Computed values

r²SCAN predicts that monoclinic PtCdSr2O6 in P21/c has an EFG V_zz (Sr) of -4.35 ×10²¹ V/m², an asymmetry parameter η of the Sr EFG tensor of 0.25, a size of the Sr NMR quadrupolar coupling C_Q of 32.1 MHz, a highest NQR transition frequency for Sr of 5.32 MHz, an EFG V_zz (Cd) of -2.29 ×10²¹ V/m² and an asymmetry parameter η of the Cd EFG tensor of 0.29. HSE predicts that rhombohedral ReTm6O12 in R-3 (remark: 4f levels left out) has a calculated minimum direct band gap of 1.63 eV. r2SCAN shifted to the HSE06 gap predicts that trigonal disodium dithionate in P-31m has a threshold energy for direct absorption of 1 per micrometer of 6.53 eV, a calculated absorption onset relative to the band gap of 0.00 eV, a threshold energy for direct absorption of 10 per micrometer of 6.85 eV, a direct absorption coefficient at 589 nm of 0.00 per μm and a theoretical maximum power conversion efficiency of a 0.5 μm thick solar cell from direct absorption of 0.0 %. r2SCAN+U gives orthorhombic ferrous selenate in Pmn21 a G of 37.0 GPa, a modulus of elasticity in tension of 95.6 GPa, a Poisson's ratio (μ) of 0.29, a ρ of 4.51 g/cc, a bulk modulus −V(∂P/∂V) of 77.0 GPa and an elastic anisotropy index Aᵁ of 0.20. r²SCAN gives CsUNbO6 in P21/c a NN Nb–O separation of 1.75 Å, a NN U–O separation of 1.80 Å and a NN Cs–O separation of 3.09 Å. r²SCAN gives orthorhombic InZn5Ag7 in Imm2 a maximum ρλ over the transport axes of 14.6 ×10⁻¹⁶ Ω m². r²SCAN predicts that monoclinic Th3Cs2Te6 in C2/m has an Allen-Dynes logarithmic average frequency ω_ln calculated with the r2SCAN functional of 4.5 meV, a λ_L (clean limit, r2SCAN) of 138 nm, a coherence length ξ of the defect-free superconductor calculated with the r2SCAN functional of 68 nm, a relative spread of the superconducting gap Δ_k across the Fermi surface in r2SCAN of 36 % and a λ⟨ω²⟩ (r2SCAN) of 44 meV². PET-OMAD-S (machine-learned potential) gives tetragonal Al6Cu2Rh3Pt in I4mm an isotropic shear modulus μ (Hill approximation) of 61.23 GPa, a Hill Young's modulus E_H of 163.3 GPa, a maximum phonon frequency at Γ (simulation cell) of 350.7 cm-1, a polycrystalline Poisson's ratio ν (Hill average) of 0.333, an aggregate compressional wave velocity V_P of 5.432 km/s and a S-wave velocity of the polycrystalline material of 2.716 km/s.